Calculated properties

## SiTe [#36], (010) slab
r2SCAN meta-GGA results
remark: on (010), nearest to Te
barrier to splitting gaseous CH4 in r2SCAN: 3.682 eV
transition-state energy for splitting CH4 in r2SCAN: 3.68 eV